First-principles data

formula, symmetry, case, functional, remark, highest-frequency Γ mode without LO–TO splitting [cm⁻¹]
AgAuAl2O4, P-6m2, +1% uniaxial strain parallel to [0001], PBEsol, without LO-TO splitting, 769
Li2Ni3AlO6, C2, -, r2SCAN+U, without LO-TO splitting, 607
Hf3Co2Ga3, P-62m, -, PET-OMat-S (machine-learned potential), without LO-TO splitting, 224
MgZnTi2O6, R3, -, HSE06, without LO-TO splitting, 722
SrPbSe2, R-3m, -, PBEsol, without LO-TO splitting, 146
RbPdH3, P63/mmc, -, HSE06, without LO-TO splitting, 1451
InCu2Bi, Pmmn, -, PET-OMat-S (machine-learned potential), without LO-TO splitting, 217
TiTa4, R-3m, biaxially strained by -2.4% in the (0001) plane, HISS, without LO-TO splitting, 194
VCu, Pm-3m, constrained to the VRu lattice, LDA, without LO-TO splitting, 170
2H-Au, -, -, LDA, without LO-TO splitting, 179
CuGaAl, I4mm, -, MACE-MPA-0 (machine-learned potential), without LO-TO splitting, 207
Mg2Mn(PO4)2, P21/c, -, r2SCAN+U, without LO-TO splitting, 1130
Na2NbVS4, P-6m2, -, LDA, without LO-TO splitting, 453
YAsSe4, P-1, external pressure of 0.5 GPa, rVV10, without LO-TO splitting, 278
Tl2GeSe3, P-1, -, r2SCAN+rVV10, without LO-TO splitting, 301
PbZn3Se2Te2, Cm, constrained to the CdZn3Se2Te2 lattice, PET-OMAD-S (machine-learned potential), without LO-TO splitting, 231
In7GaP8, F-43m, -, r2SCAN+rVV10, without LO-TO splitting, 343
CsFe(SO4)2, P-3, -, r2SCAN+U, without LO-TO splitting, 1265
Sr7Mn4O12, P21/c, -, r2SCAN+U, without LO-TO splitting, 644
PbB2GeO6, R-3, -, PBEsol, without LO-TO splitting, 1219
Ba3ZrF10, Cmcm, -, r2SCAN, without LO-TO splitting, 541
DyGa, Cmcm, -, r2SCAN, without LO-TO splitting, 201
Zn2PBr, I-42d, "uniaxial ε_[001] = -1.5%, ε_⊥ = 0", PBEsol, without LO-TO splitting, 413
KLiMgSe2, I-4m2, -, MACE-MPA-0+D3(BJ) (machine-learned potential), without LO-TO splitting, 371